{"compound": "As1 Cd2 Na3 O6", "space_group": "C2/m, no. 12", "system": "v_As, at the chemical potential limit most favorable to the defect", "method": "r²SCAN with HSE06 band edges", "defect formation energy at the valence band maximum (q = +1) [eV]": 3.66, "defect formation energy at the valence band maximum (q = 0) [eV]": 4.49, "defect formation energy at the valence band maximum (q = -1) [eV]": 5.96, "defect formation energy at the valence band maximum (q = -2) [eV]": 8.00, "defect formation energy at the valence band maximum (q = -3) [eV]": 10.06, "defect formation energy at the valence band maximum (q = -4) [eV]": 12.54}
{"compound": "Cr4 Ru1 V5", "space_group": "P4/mmm, no. 123", "method": "r2SCAN meta-GGA", "unscreened plasma energy of the conduction electrons [eV]": 4.98, "minimum Drude plasma frequency over polarization directions [eV]": 3.87, "energy of the lowest-lying plasmon [eV]": 10.50, "total solar absorptance of an opaque surface [%]": 41, "visible light transmittance of a 10 nm film [%]": 12, "width of the hyperbolic frequency range [eV]": 0.00}
{"compound": "Am1 Cs1 Te2", "space_group": "R-3m, no. 166", "method": "r²SCAN+rVV10", "mean net atomic charge of Cs from Bader analysis [e]": 0.76, "mean net atomic charge of Am from Bader analysis [e]": 1.51, "mean net atomic charge of Te from Bader analysis [e]": -1.13}
{"compound": "CaZn2Ti2O7", "space_group": "Imm2", "method": "r2SCAN meta-GGA", "E_above_hull [meV atom⁻¹]": 58, "cohesive energy (E_coh) [eV/atom]": 5.62, "theoretical density [g cm⁻³]": 4.45}
{"compound": "(1 1 0) Cs3 F6 Tb1 surface", "space_group": "Fm-3m, no. 225", "system": "terminated by 2 F, with Cs3TbF2 beneath, from the bulk band edges", "method": "r2SCAN meta-GGA", "remark": "4f levels left out", "conduction band minimum below the vacuum level [eV]": 0.75}
{"compound": "Ni2MnGa", "space_group": "Fm-3m", "method": "HSE06+D3", "volume per atom [Å3/atom]": 12.1}
{"compound": "Ta1 Te4 Zr1", "space_group": "P-3m1, no. 164", "method": "r²SCAN+rVV10", "ωp [eV]": 3.26, "rms band velocity at the Fermi level [×10⁵ m/s]": 4.55, "ρ·λ [×10⁻¹⁶ Ω m²]": 22.4, "plasma frequency along the direction where it is lowest [eV]": 0.95, "maximum Drude plasma frequency [eV]": 3.94, "ρ0λ along the best axis [×10⁻¹⁶ Ω m²]": 15.6}
{"compound": "Al1 O8 Sr4 Ta1", "space_group": "Cmmm, no. 65", "method": "r2SCAN meta-GGA", "ΔEf [eV/atom]": -3.27}